Simulation summary

## cubic antiperovskite Ca3SnO
r2SCAN results
crystal density: 3.79 g/cm^3
E_compound − E_competing phases: -60 meV per atom
cohesive energy of the solid: 4.28 eV per atom

## Fe23O32 (P-4m2)
r²SCAN+U results
crystal density: 4.92 g/cm^3

## Ni2C (No. 60)
r2SCAN results
crystal density: 7.75 g/cm^3
E_compound − E_competing phases: 170 meV per atom
cohesive energy of the solid: 5.47 eV per atom
DOS at EF: 0.17 per eV per atom

## Ge2VSe4 (No. 166)
r²SCAN+rVV10 results
crystal density: 5.52 g/cm^3

## ordered CdSe0.2S0.8 (No. 160)
r2SCAN results
crystal density: 4.90 g/cm^3
E_compound − E_competing phases: 7 meV per atom
cohesive energy of the solid: 2.76 eV per atom

## amorphous Nb2O5-ZrO2 (40.8 mol% Nb2O5, balance ZrO2)
r²SCAN+rVV10 results
remark: a learned potential made the glass
mass per unit volume: 4.774 g/cm^3
elastic modulus (E): 91.534 GPa
average cation CN: 6.070
mean nearest-neighbour bond distance: 2.041 Å
formation energy E_f: -3.162 eV per atom

## amorphous Ge13Se87
r²SCAN+rVV10 results
remark: a learned potential made the glass
mass per unit volume: 4.188 g/cm^3
elastic modulus (E): 12.026 GPa
mean coordination number (MCN): 2.260
mean nearest-neighbour bond distance: 2.370 Å
formation energy E_f: -0.028 eV per atom

## TbFe2B2 (No. 139)
r2SCAN results
crystal density: 8.09 g/cm^3
E_compound − E_competing phases: 47 meV per atom
DOS at EF: 0.33 per eV per atom

## AgPd3F9 (No. 15)
r2SCAN results
crystal density: 4.94 g/cm^3

## amorphous Al2O3-HfO2-ZrO2 (36 mol% ZrO2 and 24.2 mol% Al2O3, balance HfO2)
r²SCAN+rVV10 results
remark: a learned potential made the glass
mass per unit volume: 5.997 g/cm^3
elastic modulus (E): 134.817 GPa
average cation CN: 5.656
mean nearest-neighbour bond distance: 2.012 Å
formation energy E_f: -3.507 eV per atom

## CaW3O9 (No. 11)
r2SCAN results
crystal density: 7.41 g/cm^3
E_compound − E_competing phases: 22 meV per atom
cohesive energy of the solid: 6.47 eV per atom
DOS at EF: 0.18 per eV per atom

## V3Ni4Pt4 (No. 71)
r2SCAN results
crystal density: 13.7 g/cm^3

## Ga3SbAs2 (Cmc21)
r²SCAN+rVV10 results
crystal density: 5.47 g/cm^3
E_compound − E_competing phases: 25 meV per atom
cohesive energy of the solid: 3.34 eV per atom

## Ti4CuAg (No. 123)
r2SCAN results
crystal density: 6.224 g/cm^3
mean NN distance: 2.761 Å
unit-cell parameter a: 2.933 Å
lattice parameter c: 11.26 Å
⟨d⟩ from the Cu site to its 12 NNs: 2.770 Å

## CsTlPb(CO3)AtF (No. 160)
r2SCAN results
crystal density: 5.90 g/cm^3

## Zn2ZrS4 (No. 58)
r²SCAN+rVV10 results
crystal density: 4.08 g/cm^3
E_compound − E_competing phases: 63 meV per atom
cohesive energy of the solid: 4.36 eV per atom

## Sc7Ga2Te2 (Imm2)
r2SCAN results
crystal density: 4.70 g/cm^3

## Gd3Fe5O12 garnet
PBEsol results
remark: doubtful: the run may have ended in a false, metastable or unconverged electronic or spin state
crystal density: 6.841 g/cm^3
mean NN distance: 1.945 Å
unit-cell parameter a: 12.23 Å
average distance from the Fe site to its first coordination shell: 1.891 Å
experiment: density = 6.46 g/cm³ (garnet, powder, X-ray density, glycine/nitrate ratio 0.75, X-ray diffraction), a = 12.471 Å (garnet, 298 K)

## Al6Ge (Amm2)
r2SCAN results
crystal density: 3.24 g/cm^3
E_compound − E_competing phases: 13 meV per atom
DOS at EF: 0.31 per eV per atom

## Fe2Se3 (No. 12)
r²SCAN+rVV10 results
crystal density: 4.74 g/cm^3
cohesive energy of the solid: 3.91 eV per atom

## Ni6Pt24TlPb (No. 123)
r2SCAN results
crystal density: 18.76 g/cm^3
E_compound − E_competing phases: 46 meV per atom
cohesive energy of the solid: 5.35 eV per atom
DOS at EF: 0.94 per eV per atom

## Mg3In2Si3O12 (No. 14)
r2SCAN results
crystal density: 4.18 g/cm^3
E_compound − E_competing phases: 23 meV per atom
cohesive energy of the solid: 5.65 eV per atom

## Au7GaGe2 (No. 65)
r2SCAN results
crystal density: 13.6 g/cm^3

## C26H10N4Se4 (No. 2)
r²SCAN+D3(BJ) results
crystal density: 2.143 g/cm^3
mean NN distance: 1.253 Å
unit-cell parameter a: 7.615 Å
b-axis lattice constant: 7.797 Å
lattice parameter c: 9.417 Å
⟨d⟩ from the Se site to its 2 NNs: 1.879 Å

## B2AsP (P3m1)
r²SCAN+rVV10 results
crystal density: 4.20 g/cm^3
E_compound − E_competing phases: 43 meV per atom
cohesive energy of the solid: 5.06 eV per atom

## PdRu2O4 (No. 46)
r2SCAN results
crystal density: 7.80 g/cm^3
E_compound − E_competing phases: 318 meV per atom
cohesive energy of the solid: 4.71 eV per atom
DOS at EF: 0.39 per eV per atom

## CuMg14HgO16 (Pmmm)
r²SCAN+U results
crystal density: 4.59 g/cm^3
E_compound − E_competing phases: 66 meV per atom

## PbF2 (No. 189)
r2SCAN results
crystal density: 8.75 g/cm^3
E_compound − E_competing phases: 19 meV per atom
cohesive energy of the solid: 4.06 eV per atom
experiment: PbF2 (PbCl2 type, Pnma): cohesive energy = 244.2 kcal/mol; PbF2 (phase not stated): density = 8.2 g/cm³

## amorphous Sn65Al26Mg9 oxide
r²SCAN+rVV10 results
remark: a learned potential made the glass
volumetric mass density: 5.75 g/cm^3

## Zn2PdIrS5 (Pm)
r²SCAN+rVV10 results
crystal density: 6.00 g/cm^3
E_compound − E_competing phases: 84 meV per atom
cohesive energy of the solid: 4.05 eV per atom
DOS at EF: 0.06 per eV per atom

## Zn3V2O8 (No. 14)
r2SCAN results
crystal density: 4.08 g/cm^3
E_compound − E_competing phases: 18 meV per atom
cohesive energy of the solid: 4.94 eV per atom
experiment: Zn3V2O8 (Cmce): density = 5000 kg/m³, or 5 g/cm³

## LaY4Ag (P4/mmm)
r2SCAN results
crystal density: 5.43 g/cm^3